DFT results

Task: estimate the r²SCAN result for Cu$_{5}$Sc$_{3}$Y$_{2}$Ge$_{5}$ (R3m).
Answer: conventional cell volume (hexagonal axes) 787.0 Å³ and number of formula units Z 3

Task: estimate the revTPSS result for rhodochrosite (manganese(II) carbonate).
Answer: conventional cell volume (hexagonal axes) 309.9 Å³ and number of formula units Z 6

Q: What does SevenNet-0 (machine-learned potential) give for InPd$_{2}$Sr (R$\bar{3}$m)?
A: The conventional cell volume (hexagonal axes) is 292.9 Å³, the number of formula units Z is 3 and the volume per atom is 24.41 Å³.

Q: What does LDA give for AlInZn$_{3}$O$_{6}$ (R3m)?
A: The conventional cell volume (hexagonal axes) is 369.6 Å³, the number of atoms in the cell is 33 and the volume per atom is 11.20 Å³.

Task: estimate the LDA result for SnTe$_{3}$ (P4/mmm).
Answer: conventional cell volume 124.2 Å³, number of atoms in the cell 4 and volume per atom 31.04 Å³

Task: estimate the mBEEF result for NbTiMo2 (F-43m).
Answer: conventional cell volume (16 atoms) 254.3 Å³

Q: What does r2SCAN+rVV10 give for Zn2Se4O9 (C2)?
A: The conventional cell volume (Z = 2) is 419.4 Å³.

Task: estimate the PBEsol result for GeSiSb$_{2}$O (Cc).
Answer: conventional cell volume (20 atoms) 474.6 Å³

Task: estimate the HSE06 result for Au$_{2}$Ta$_{3}$ (I4/mmm).
Answer: conventional cell volume (10 atoms) 175.3 Å³

Q: What does PET-MAD-S 1.6+D3(BJ) (machine-learned potential) give for Al2InGaSe2S2 (Cm)?
A: The conventional cell volume is 392.9 Å³, the number of formula units Z is 2 and the volume per atom is 24.56 Å³.

Task: estimate the PBEsol result for AlNi$_{5}$As (P4/mmm).
Answer: conventional cell volume 82.22 Å³, number of formula units Z 1 and volume per atom 11.75 Å³

Task: estimate the SevenNet-l3i5 (machine-learned potential) result for In5GaPSbAs4 (Cm).
Answer: conventional cell volume 699.8 Å³ and number of atoms in the cell 24

Task: estimate the r2SCAN+rVV10 result for H2FeO2 (P-3m1).
Answer: conventional cell volume (Z = 1) 40.13 Å³

Q: What does HSE06 give for KCsTe (F$\bar{4}$3m)?
A: The conventional cell volume (12 atoms) is 642.8 Å³.

Task: estimate the r²SCAN result for TiSc$_{2}$C$_{3}$ (P$\bar{3}$m1).
Answer: conventional cell volume 70.86 Å³ and number of atoms in the cell 6

Task: estimate the r²SCAN result for NbHfSc$_{2}$Ge$_{2}$ (P$\bar{4}$m2).
Answer: conventional cell volume 118.5 Å³, number of formula units Z 1 and volume per atom 19.75 Å³